DFT results

compound & symmetry & functional & result \\
\hline
palladium nickel tin germanide (Pd$_{4}$Ni$_{2}$Sn$_{2}$Ge) & Pm, monoclinic & optB88-vdW & unit-cell volume (Z = 1) 145.9 Å³ \\
AlAsIn$_{2}$P$_{2}$ & P3m1, trigonal & PBE & unit-cell volume 152.5 Å³; number of atoms in the cell 6; volume per atom 25.42 Å³ \\
RuSi2 & Cmce & r2SCAN & unit-cell volume 668.6 Å³; number of formula units Z 16 \\
BrKO$_{3}$ & R3m, rhombohedral & LDA & unit-cell volume (hexagonal axes) 222.4 Å³; number of formula units Z 3 \\
AsBiSr$_{3}$ & Pm-3m, cubic & PET-OMat-S+D3(BJ) (machine-learned potential) & unit-cell volume (Z = 1) 196.0 Å³ \\
Fe-Ni compound FeNi & R-3m, rhombohedral & SevenNet-l3i5 (machine-learned potential) & unit-cell volume (hexagonal axes) 67.54 Å³; number of atoms in the cell 6 \\
cobalt nickel silicide (CoNi$_{3}$Si$_{8}$) & C2/m, monoclinic & PBE & unit-cell volume 316.2 Å³; number of atoms in the cell 24 \\
tetragonal Mn₂Zr₂CSn₂ & #139 & SevenNet-l3i5 (machine-learned potential) & unit-cell volume 240.5 Å³; number of formula units Z 2; volume per atom 17.18 Å³ \\
La-Hf compound La$_{4}$Hf$_{3}$ & I4/mmm, tetragonal & r2SCAN & unit-cell volume 418.8 Å³; number of formula units Z 2 \\
zirconium cobalt silicide (Zr$_{2}$CoSi$_{2}$) & C2/m, monoclinic & GAM & unit-cell volume 304.3 Å³; number of atoms in the cell 20 \\
As$_{2}$BGa$_{2}$Sb & P3m1, trigonal & WC & unit-cell volume (Z = 1) 126.6 Å³; volume per atom 21.10 Å³ \\
Ba2HfVO6 & P4/mmm & PET-OMat-S (machine-learned potential) & unit-cell volume 138.3 Å³; number of atoms in the cell 10 \\
barium indium arsenide (Ba$_{3}$In$_{2}$As$_{4}$) & C2/c, monoclinic & MACE-MPA-0+D3(BJ) (machine-learned potential) & unit-cell volume 1139 Å³; number of atoms in the cell 36 \\
Ni$_{2}$O$_{10}$P$_{2}$U & P-1, triclinic & PET-OMat-S (machine-learned potential) & unit-cell volume (15 atoms) 192.6 Å³; volume per atom 12.84 Å³ \\
HfTiAu2 & C2/m & r2SCAN & unit-cell volume 290.1 Å³; number of atoms in the cell 16 \\
Cr$_{3}$F$_{2}$O$_{6}$Re & Cmmm, orthorhombic & r2SCAN & unit-cell volume (24 atoms) 249.1 Å³; volume per atom 10.38 Å³ \\
Ta2Si & I4/mcm & PBEsol & unit-cell volume 190.0 Å³; number of formula units Z 4 \\
hafnium tin oxide (HfSnO$_{4}$) & P2$_{1}$/m, monoclinic & PBE & unit-cell volume 142.9 Å³; number of formula units Z 2 \\
Sc2InGaN4 & I4/mmm & PBE & unit-cell volume (16 atoms) 184.1 Å³ \\
Pd2In3 & P-3m1 & PBEsol & unit-cell volume (Z = 1) 98.07 Å³ \\
Cl$_{2}$NbS$_{2}$ & C2/m, monoclinic & PBE+D3 & unit-cell volume (Z = 4) 426.8 Å³ \\
thulium osmium germanide (Tm$_{4}$Os$_{7}$Ge$_{6}$) & Im-3m, cubic & r2SCAN & unit-cell volume (34 atoms) 565.1 Å³ \\
gallium scandium indium nitride (GaScInN$_{3}$) & Imm2, orthorhombic & PBE & unit-cell volume 139.2 Å³; number of atoms in the cell 12 \\
Au$_{2}$GeTe$_{4}$Zn & I-4, tetragonal & HSE06 & unit-cell volume (16 atoms) 478.4 Å³; volume per atom 29.90 Å³ \\